Simulation summary

Zr$_5$Ge$_2$Sb in I4/mcm, No. 140 | r2SCAN | elastic stiffness constant C$_{11}$: 244 GPa | elastic stiffness constant C$_{12}$: 67.8 GPa | elastic stiffness constant C$_{13}$: 85.3 GPa | elastic stiffness constant C$_{33}$: 172 GPa | elastic stiffness constant C$_{44}$: 75.5 GPa | elastic stiffness constant C$_{66}$: 76.9 GPa
Cd$_4$BeSe$_5$ in I$\bar{4}$, No. 82 | r²SCAN+rVV10 and r²SCAN | maximum longitudinal piezoelectric modulus e: 0.23 C/m2 | max. longitudinal piezo coefficient d: 4.2 pC/N | maximum shear piezoelectric response d$_{shear}$: 7.4 pC/N | absolute hydrostatic piezoelectric constant d$_h$: 0.0 pC/N | maximum longitudinal g coefficient: 48.3 mV m/N | maximum k_t²: 0.6 %